First-principles data

- Zn2PN3 (space group Cmc21), holes: PBEsol on HSE06 bands (remark: Along at least one direction, the mobility isn't converged) conductivity mass at 300 K (a) 0.64 m_e, conductivity mass at 300 K (b) 0.77 m_e, conductivity mass at 300 K (c) 1.9 m_e
- InS (space group Pnnm), holes: PBEsol on HSE06 bands (remark: The mobility isn't shown to be converged with the carriers' mesh of wavevectors) conductivity mass at 300 K (a) 0.36 m_e, conductivity mass at 300 K (b) 1.2 m_e, conductivity mass at 300 K (c) 0.68 m_e